[GGA-PBE] BiGaN2 (space group P3m1): cell volume V = 65.87 Å³, number of formula units Z = 1
[MS1] SrPdSn2Si (space group I4mm): volume of the unit cell (10 atoms) = 233.6 Å³
[GGA-PBEsol] Mg2In2O5 (space group #160): cell volume (hexagonal axes, Z = 3) = 349.7 Å³
[r2SCAN+rVV10] Ce4AsP3 (space group #47): unit cell volume = 209.1 Å³, number of formula units Z = 1, volume per atom = 26.14 Å³
[PET-OMat-S (machine-learned potential)] Ni2LiAg3H4 (space group Amm2): unit cell volume (Z = 2) = 205.7 Å³, volume per atom = 10.28 Å³
[r²SCAN] SnSiO4 (space group Pnc2): volume of the unit cell = 117.5 Å³, number of atoms in the cell = 12
[GGA-PBEsol] BaCu2SiSe2Te2 (space group #5): unit cell volume (Z = 2) = 420.2 Å³, volume per atom = 26.26 Å³
[PBE+D3(BJ)] SnZnO2 (space group #6): conventional cell volume (12 atoms) = 180.3 Å³
[r²SCAN] Hg4S3Te (space group #115): conventional cell volume = 225.9 Å³, number of formula units Z = 1
[GGA-PBE] Ag3Zn (space group #221): volume of the conventional unit cell (Z = 1) = 68.31 Å³
[vdW-DF3-opt2] Sc5Ge3 (space group P63/mcm): conventional cell volume (16 atoms) = 316.0 Å³
[r2SCAN+rVV10] K2CeBr6 (space group #12): conventional cell volume = 619.4 Å³, number of atoms in the cell = 18
[optB86b-vdW] HgAsP (space group #156): unit cell volume (3 atoms) = 75.90 Å³
[MACE-MPA-0 (machine-learned potential)] B8 aluminum arsenide: volume of the conventional unit cell = 74.21 Å³, number of formula units Z = 2, volume per atom = 18.55 Å³
[PET-OMAD-S (machine-learned potential)] Ba3Zn3SbAs2H3 (space group #146): unit cell volume (hexagonal axes) = 751.1 Å³, number of atoms in the cell = 36, volume per atom = 20.86 Å³
[GGA-PBEsol] Mg2HfZrO6 (space group #123): unit cell volume = 133.8 Å³, number of formula units Z = 1
[r2SCAN+rVV10] Sr2HfBiO6 (space group #14): unit cell volume (Z = 2) = 289.0 Å³
[DFT-LDA] InGa4BSb6 (space group P3m1): volume of the unit cell = 323.9 Å³, number of formula units Z = 1
[r2SCAN+rVV10] K3La3HfS8 (space group R-3m): cell volume (hexagonal axes) = 1311 Å³, number of atoms in the cell = 45
[r²SCAN] Pd6AgAu3In2 (space group #8): cell volume V (24 atoms) = 394.9 Å³, volume per atom = 16.45 Å³
[DFT-LDA] CoCu2 (space group #225): unit cell volume (12 atoms) = 152.8 Å³
[WC] Cu3Si (space group Pm-3m): cell volume V = 46.39 Å³, number of atoms in the cell = 4, volume per atom = 11.60 Å³
[GGA-PBEsol] LaCo2PtAl2 (space group #66): volume of the conventional unit cell = 382.9 Å³, number of formula units Z = 4
[GGA-PBEsol] Li3PrSb2 (space group #164): unit cell volume (Z = 1) = 129.6 Å³
[HSE] AlIn3P3Sb (space group #6): unit cell volume = 210.4 Å³, number of formula units Z = 1
[PBE+D3(BJ)] NbVS4 (space group P-6m2): volume of the unit cell = 105.6 Å³, number of atoms in the cell = 6, volume per atom = 17.60 Å³
[PBE+D3(BJ)] W2MoS5Se (space group #8): cell volume V = 318.6 Å³, number of atoms in the cell = 18
[r2SCAN+D3(BJ)] Sn4S3Te5 (space group #6): unit cell volume = 347.3 Å³, number of formula units Z = 1
[PET-OMAD-S (machine-learned potential)] Pb3C2Ge (space group #156): volume of the unit cell (Z = 2) = 264.4 Å³
[r2SCAN+rVV10] BaSn2S5 (space group Pccn): cell volume = 809.9 Å³, number of formula units Z = 4
[r2SCAN+U+rVV10] NaAgMoBr6 (space group P-31c): cell volume (18 atoms) = 499.3 Å³
[GGA-PBEsol] Ag4Al3 (space group Immm): volume of the conventional unit cell (14 atoms) = 224.9 Å³, volume per atom = 16.07 Å³